Compound  Space group  Theory  Remark  Result
ThCu2  P6/mmm, No. 191  r²SCAN  -  relative change in cell parameter a (%) for a relative volume change of 1% 0.20; Δc/c_0 in percent at a ΔV/V_0 of 1% 0.59
Ag2ZnSiTe4  I-42m, No. 121  r²SCAN+rVV10  -  relative change in cell parameter a (%) for a relative volume change of 1% 0.37; Δc/c_0 in percent at a ΔV/V_0 of 1% 0.26
D019 WIr3  P63/mmc, No. 194  r²SCAN  -  relative change in cell parameter a (%) for a relative volume change of 1% 0.35; Δc/c_0 in percent at a ΔV/V_0 of 1% 0.30
BaMo2(PO4)3  R-3c, No. 167  r²SCAN+U  In frozen waves, with the same functional and other k-points, the mode nearest to the one at 718i cm⁻¹ lies at 791i, so that frequency is doubtful; In frozen waves, with the same functional and other k-points, the mode nearest to the one at 571i cm⁻¹ lies at 523i, so that frequency is doubtful  relative change in cell parameter a (%) for a relative volume change of 1% 0.41; Δc/c_0 in percent at a ΔV/V_0 of 1% 0.19
RuAl2  I4/mmm  r²SCAN  -  relative change in cell parameter a (%) for a relative volume change of 1% 0.32; Δc/c_0 in percent at a ΔV/V_0 of 1% 0.37
CuAlSeS  Cc, No. 9  r²SCAN  -  relative change in cell parameter a (%) for a relative volume change of 1% 0.36; percentage b-axis strain at 1% volumetric strain 0.35; Δc/c_0 in percent at a ΔV/V_0 of 1% 0.32